Formula	Space group	Case	Functional	Result
Os₂DySi₂	I4/mmm, no. 139	V_Si⁰, silicon-rich environment	r²SCAN	defect formation energy without geometry optimisation 5.30 eV; ΔM_tot (excluding 4f moments) 0.0 Bohr magnetons
orthorhombic Ag₂SO₄	-	V_O⁰, oxygen-rich environment	r²SCAN	defect formation energy without geometry optimisation 3.01 eV; change in total magnetic moment 0.0 Bohr magnetons